formula  space group  method  result
Zn3MgHg3Se7  P1  PBEsol  unit cell volume (Z = 1) 356.2 Å³
Al2MgCGe  P3m1  PET-OMAD-S (machine-learned potential)  unit cell volume (5 atoms) 76.60 Å³
Cd6MgO7  Imm2  LDA  unit cell volume (28 atoms) 425.1 Å³; volume per atom 15.18 Å³
Pb2TeSe  P4/mmm  GFN1-xTB (tight binding)  unit cell volume 112.9 Å³; number of atoms in the cell 4; volume per atom 28.24 Å³
MnBaO2  Cmcm  r2SCAN+rVV10  unit cell volume 260.6 Å³; number of formula units Z 4
GaAlN2  P-3m1  HSE06  unit cell volume 105.3 Å³; number of formula units Z 3
GaIrSc2  Fm-3m  PBEsol  unit cell volume 275.0 Å³; number of atoms in the cell 16
theta-Al2O3  C2/m  r²SCAN  unit cell volume (20 atoms) 187.0 Å³
Ru2AlBa5O11  Pnma  r²SCAN  unit cell volume 1208 Å³; number of formula units Z 4; volume per atom 15.89 Å³
SiGe  Cm  GFN1-xTB (tight binding)  unit cell volume 554.1 Å³; number of formula units Z 12
Pd2LiSb  Fm-3m  PBEsol  unit cell volume (Z = 4) 247.3 Å³
Ag2InGaS4  I-4  PBEsol  unit cell volume 358.0 Å³; number of formula units Z 2
WTlCsO4  P-1  r²SCAN  unit cell volume 284.1 Å³; number of atoms in the cell 14
HgMg2SeTe2  Imm2  PBEsol  unit cell volume 378.0 Å³; number of formula units Z 2; volume per atom 31.50 Å³
Al4PBi2Sb  P3m1  PET-OMAD-S (machine-learned potential)  unit cell volume 223.9 Å³; number of atoms in the cell 8
BaLiP  P-6m2  WC  unit cell volume (Z = 1) 74.49 Å³